1. CaMgPt$_2$ (space group P4/mmm, #123): DFT (r2SCAN) net magnetization 0.00 Bohr magnetons per atom
2. VSeCl (space group I$\bar{4}$m2, #119): DFT (r2SCAN) net magnetization 0.67 Bohr magnetons per atom
3. CuMoF8 (space group I-4m2): r2SCAN+U net magnetization 0.00 Bohr magnetons per atom
4. Pt$_3$Sn$_2$Se$_6$ (space group R3m, #160): hybrid DFT (HSE06) net magnetization 0.00 Bohr magnetons per atom
5. TiRe$_2$B (space group Cmcm, #63): DFT (r2SCAN) net magnetization 0.00 Bohr magnetons per atom
6. alpha-iron, (110) slab, 12.0 Å thick film: DFT (PBEsol) net magnetization 2.32 Bohr magnetons per atom
7. AgFeCl$_3$ (space group Cmcm, #63): DFT (r2SCAN) net magnetization 0.00 Bohr magnetons per atom
8. KBiOF$_2$ (space group P4/nmm, #129): DFT (r2SCAN) net magnetization 0.00 Bohr magnetons per atom